Simulation summary

crystal & space group & functional & result \\
\hline
Pd₂Sb₃Sr₃ & Cmcm, #63 & r2SCAN+rVV10 & shear elastic modulus 35.4 GPa; Young's modulus 88.7 GPa; Poisson's ratio (μ) 0.25; calculated density 6.53 g/cm^3; bulk modulus 59.4 GPa; universal elastic anisotropy (AU) 0.03 \\
Ag₃NbSe₂Te₂ & Cmm2, #35 & r2SCAN+rVV10 & shear elastic modulus 11.1 GPa; Young's modulus 29.1 GPa; Poisson's ratio (μ) 0.30; calculated density 5.71 g/cm^3; bulk modulus 24.6 GPa; universal elastic anisotropy (AU) 1.0 \\
Rh₅VZn₂ & I4/mmm, #139 & r²SCAN & shear elastic modulus 112 GPa; Young's modulus 289 GPa; Poisson's ratio (μ) 0.29; calculated density 10.8 g/cm^3; bulk modulus 228 GPa; universal elastic anisotropy (AU) 0.83 \\
C9H10NO12Pr & P-1 & r2SCAN+rVV10 & shear elastic modulus 15.9 GPa; Young's modulus 41.2 GPa; Poisson's ratio (μ) 0.29; calculated density 2.50 g/cm^3; bulk modulus 28.8 GPa; universal elastic anisotropy (AU) 4.1 \\
Ru₄TaTi₃ & Pmmm, #47 & r²SCAN & shear elastic modulus 119 GPa; Young's modulus 307 GPa; Poisson's ratio (μ) 0.29; calculated density 10.3 g/cm^3; bulk modulus 241 GPa; universal elastic anisotropy (AU) 0.26 \\
BeK₂S₄Si & C2, #5 & r²SCAN & shear elastic modulus 11 GPa; Young's modulus 28 GPa \\
Bi₈Cs₂Se₁₃ & P2₁/m, #11 & r2SCAN+rVV10 & shear elastic modulus 18 GPa; Young's modulus 45 GPa \\
Be₄NiPd₃ & P4/mmm, #123 & r²SCAN & shear elastic modulus 83 GPa; Young's modulus 218 GPa \\
YTiC2 & P63/mmc & r²SCAN & shear elastic modulus 126 GPa; Young's modulus 305 GPa; Poisson's ratio (μ) 0.21; calculated density 5.17 g/cm^3; bulk modulus 178 GPa; universal elastic anisotropy (AU) 0.03 \\
Fe₄GaPt₅ & P4/mmm, #123 & r²SCAN & shear elastic modulus 82.3 GPa; Young's modulus 219 GPa; Poisson's ratio (μ) 0.33; calculated density 15 g/cm^3; bulk modulus 215 GPa; universal elastic anisotropy (AU) 0.64 \\
AlSe₃Y & Pm, #6 & r2SCAN+rVV10 & shear elastic modulus 19 GPa; Young's modulus 47 GPa \\
Dy₁₁In₆Si₄ & I4/mmm, #139 & r²SCAN & shear elastic modulus 44.9 GPa; Young's modulus 111 GPa; Poisson's ratio (μ) 0.24; calculated density 8.13 g/cm^3; bulk modulus 71.6 GPa; universal elastic anisotropy (AU) 0.06 \\